First-principles data

Al2InAs3 (#9) was studied in r2SCAN+rVV10, where its conventional cell volume (Z = 4) equals 583.9 Å³.

Within HSE06, CrMo3 (#71) is found to have a cell volume (Z = 2) of 115.6 Å³.

SrMg (#221) was studied in LDA, where its conventional cell volume (Z = 1) equals 67.03 Å³.

Within r2SCAN+SOC, GaIn2La3 (#164) is found to have a unit cell volume of 177.5 Å³ and a number of atoms in the cell of 6.

CaSrNI (#187) was studied in PET-OMat-S (machine-learned potential), where its unit cell volume (Z = 2) equals 202.0 Å³.

Within r2SCAN, Ni2MgLa2 (#127) is found to have a volume of the conventional unit cell (Z = 2) of 226.5 Å³.

Zn2TeS (P-4m2) was studied in r2SCAN+rVV10, where its volume of the unit cell equals 94.00 Å³ and its number of atoms in the cell equals 4.

Within r2SCAN+rVV10, NiPSe3 (#148) is found to have a unit-cell volume (hexagonal axes, Z = 6) of 642.3 Å³.

Bi2UY (#123) was studied in PET-OMat-S (machine-learned potential), where its conventional cell volume equals 129.2 Å³, its number of formula units Z equals 1 and its volume per atom equals 32.30 Å³.

Within HSE06, SnPbS2 (P-3m1) is found to have a unit-cell volume of 104.0 Å³ and a number of formula units Z of 1.

KCsH2 (#160) was studied in PBEsol, where its unit cell volume (hexagonal axes) equals 308.5 Å³ and its number of formula units Z equals 3.

Sb5Se5S2 (#12) was studied in r2SCAN+rVV10, where its unit cell volume equals 648.5 Å³ and its number of formula units Z equals 2.

Within PBEsol, In2B2PSb3 (#160) is found to have a unit-cell volume (hexagonal axes) of 557.1 Å³ and a number of formula units Z of 3.

Al2AsSb (#156) was studied in r2SCAN, where its unit-cell volume equals 104.4 Å³, its number of formula units Z equals 1 and its volume per atom equals 26.11 Å³.

Within r2SCAN, AuTa5 (#12) is found to have a unit cell volume (12 atoms) of 214.2 Å³.

Au2PtSc3 (#123) was studied in LDA, where its unit cell volume (6 atoms) equals 106.8 Å³.